Computed values

HSE06 gives TiSi$_{3}$C$_{4}$ in Cm a volume of the conventional unit cell of 175.1 Å³ and a number of atoms in the cell of 16.
HSE12 predicts that CoPdSb2 in P-3m1 has a volume of the unit cell (4 atoms) of 72.00 Å³ and a volume per atom of 18.00 Å³.
r2SCAN predicts that In2AlSb3 in P3m1 has a unit cell volume (Z = 1) of 199.2 Å³ and a volume per atom of 33.20 Å³.
SevenNet-l3i5 (machine-learned potential) predicts that Sc$_{3}$SbSe$_{3}$Te$_{3}$ in Cm has a volume of the conventional unit cell of 618.3 Å³ and a number of formula units Z of 2.
r2SCAN predicts that Ti$_{2}$Rh$_{2}$SbAs in Pm has a volume of the unit cell of 428.6 Å³ and a number of formula units Z of 4.
PET-OMAD-S (machine-learned potential) predicts that Ti$_{3}$Nb$_{2}$C$_{2}$N$_{3}$ in I4/mmm has a volume of the conventional unit cell of 201.4 Å³, a number of formula units Z of 2 and a volume per atom of 10.07 Å³.
r2SCAN gives Ca$_{2}$LaPt$_{9}$ in R$\bar{3}$m a unit cell volume (hexagonal axes) of 670.3 Å³, a number of atoms in the cell of 36 and a volume per atom of 18.62 Å³.
r2SCAN gives MgCd3SeTe3 in Amm2 a conventional cell volume of 530.9 Å³ and a number of formula units Z of 2.
r2SCAN gives Al$_{4}$As$_{2}$O$_{9}$ in Pbam a unit cell volume of 337.8 Å³, a number of formula units Z of 2 and a volume per atom of 11.26 Å³.
r2SCAN predicts that La$_{2}$RhPt$_{3}$Ge$_{4}$ in P$\bar{4}$m2 has a unit cell volume (10 atoms) of 192.2 Å³.
r²SCAN+SOC predicts that CsRbAl$_{2}$S$_{4}$ in C2 has a unit cell volume (16 atoms) of 481.0 Å³.
r²SCAN+D4 predicts that Y2NBrF in P-3m1 has a conventional cell volume of 180.4 Å³ and a number of formula units Z of 2.